Computed values

| Formula | Space group | Case | Functional | Result |
|---|---|---|---|---|
| Li2TiTaIr2Ga2 | P-4m2 | - | DFT (r2SCAN) | unscreened plasma energy of free electrons 2.99 eV; lowest plasmon 0.84 eV; width of clear window above plasmon 0.00 eV; sunlight absorbed by an opaque piece 55 %; daylight through a 10 nm film 16 %; width of hyperbolic range 0.00 eV |
| AuPbAs | P3m1 | on the lattice of AuSnAs | DFT-PBEsol | lowest optical phonon at the zone centre (negative if imaginary) 88.92 cm⁻¹ |
| CaAuSb | P63/mmc | - | DFT (r2SCAN) | colour CIELAB (L*) 77; colour CIELAB (a*) 0.00; colour CIELAB (b*) 3; colour CIELAB (C*) 3 |
| Ga2O(PO4) | P-1 | at 600 K | DFT (r2SCAN) | median free path (heat carriers) 2.3 nm; median speed (heat carriers) 3.2 km/s; median lifetime (heat carriers) 0.81 ps |